Computed values

Within PET-OMat-S (machine-learned potential), tetragonal Al$_{5}$PdCo$_{4}$ [P4/mmm] is found to have a cell volume per atom of 12 Å³/atom. Within r²SCAN+rVV10, monoclinic NpRb$_{2}$Br$_{4}$Cl$_{2}$ [C2/m] is found to have a ΔE$_{hull}$ of 4 meV/atom, a cohesive energy (E$_{coh}$) of 3.70 eV per atom, a density ρ of 4.45 g/cm^3 and a formation energy E$_{f}$ calculated with spin–orbit coupling (SOC) of -2.019 eV per atom. A nitrogen-for-selenium substitution in orthorhombic Ga$_{5}$P$_{3}$Se$_{3}$ [Pmm2] (site 2h at 0.5 0.34 0.73) was studied in r²SCAN with HSE06 band edges (remark: further charges may be stable), where its ZPL (e⁻ capture at q = 0) equals 1.10 eV, its reorganisation energy λ for electron capture by a centre of charge 0 equals 0.45 eV, its average vibrational quantum for electron capture by a centre of charge 0 equals 21 meV, its Huang–Rhys factor (lower bound) for electron capture in the 0 charge state equals 21.3, its classical CC-diagram barrier to nonradiative electron trapping by a defect of charge 0 equals 0.23 eV and its vertical emission energy for radiative electron capture by the 0 state equals 0.65 eV. Within PBEsol+DMFT, inverse Heusler GaCoMn$_{2}$ is found to have a maximum dynamically screened moment of a d shell in the paramagnetic state of 2.586 μB and a largest instantaneous d-shell moment m$_{inst}$ of 2.984 μB. monoclinic Ru$_{3}$WO$_{8}$ [C2/m] (at 5 GPa) was studied in DFT-LDA, where its DOS near E$_{F}$ (about ±0.4 eV) equals 0.531 states/eV per atom. rhombohedral Ca$_{2}$Na$_{2}$SiTe [R$\bar{3}$m] was studied in r²SCAN+rVV10, where its density ρ equals 2.53 g/cm^3, its energy above the convex hull of competing phases equals 61 meV/atom and its cohesive energy (E$_{coh}$) equals 3.13 eV per atom. orthorhombic CuIrFe$_{2}$ [Cmmm] was studied in HSE, where its calculated band gap equals 0.0 eV. Within r²SCAN, cubic GaPtMnTi [F$\bar{4}$3m] is found to have a Ga 4s orbital occupancy per atom of 1.2, a barycentre of the filled part of the Ga 4s band referenced to the Fermi energy of -7.89 eV, a Ga 4p orbital occupancy per atom of 2.8 and a barycentre of the filled part of the Ga 4p band referenced to the Fermi energy of -3.98 eV. Within PET-MAD-S 1.6 (machine-learned potential), tetragonal In$_{5}$Cu [P4/mmm] (-4.5% biaxial strain in the (100) plane) is found to have a cell volume per atom of 22 Å³/atom. cubic Ti$_{3}$PS$_{3}$ [I4$_{1}$32] was studied in r²SCAN, where its cell volume per atom equals 17 Å³/atom. orthorhombic ZnZr$_{3}$O [Cmcm] was studied in r²SCAN, where its density ρ equals 6.96 g/cm^3, its energy above the convex hull of competing phases equals -12 meV/atom, its cohesive energy (E$_{coh}$) equals 5.61 eV per atom and its total DOS at the Fermi energy equals 0.63 per eV per atom. A germanium-for-gallium substitution paired with a zirconium-for-gallium substitution in beta-gallium sesquioxide was studied in r²SCAN (remark: at or just beyond a band edge in HSE06), where its (0/2+) charge transition level above the VBM equals 3.31 eV. tetragonal Zr$_{3}$GeO$_{8}$ [I$\bar{4}$2m] (+2% biaxial strain in the (110) plane, other dimensions held) was studied in HSE06+BSE, where its electron–hole binding energy of the lowest direct excitonic state equals 0.594 eV, its lowest dipole-allowed exciton energy equals 5.351 eV and its 589 nm refractive index with excitonic contributions included equals 2.243. Within r²SCAN, Al8P5Sb3 [Pm] (+1.5% biaxial strain in the (010) plane) is found to have a lowest ω$_{opt}$(Γ) (< 0 if imaginary) of 51.86 1/cm. orthorhombic Pd$_{2}$As [Cmc2$_{1}$] was studied in r²SCAN, where its total e–ph coupling constant equals 0.59, its proportion of the total e-ph coupling strength λ carried by the three lowest-lying branches equals 46 %, its T$_{c}$ equals 1.0 K, its T$_{c}$ (anisotropic) equals 1.1 K, its McMillan superconducting critical temperature equals 1.2 K and its superconducting transition temperature from the Allen–Dynes formula equals 1.2 K. Experimentally, Pd2As (C22, P-62m) has a superconducting temperature of 1.71 K (quenched). tetragonal Am$_{2}$ZnRaS$_{5}$ [I4/mcm] was studied in r²SCAN, where its bandgap calculated with spin–orbit coupling (SOC) equals 0.00 eV.